Simulation summary

We ran DFT-HSE06 on tetragonal Ba₂BeN₂ [I4/mmm, no. 139] and found that its unit cell volume (Z = 2) is 202.9 Å³.
When orthorhombic PrLuSe₃ [Cmcm, no. 63] is calculated with B3LYP, the volume of the unit cell is 551.8 Å³, the number of formula units Z is 4 and the volume per atom is 27.59 Å³.
When CdRuNi2C [P4/mmm] is calculated with DFT-PBEsol, the volume of the conventional unit cell is 59.08 Å³ and the number of atoms in the cell is 5.
When monoclinic BaCoSeSO₈ [Cm, no. 8] is calculated with DFT-r2SCAN, the conventional cell volume (Z = 2) is 344.2 Å³.